Computed values

At the r2SCAN level, FeSi2 (Fm-3m) (remark: doubtful; other calculations of this phase find no net moment) shows a net magnetic moment of 1.10 μB per formula unit.
According to r2SCAN, Cs4Te3S3 (P1, triclinic) has a total magnetic moment per formula unit of 0.00 μB.
At the r2SCAN level, YCl (P6_3/mmc, hexagonal) shows a magnetic moment of 0.00 μB per formula unit.
At the SOGGA level, CoFeMn2 (Imm2, orthorhombic) (remark: another spin order may be lower) shows a total magnetic moment per formula unit of 6.60 μ_B.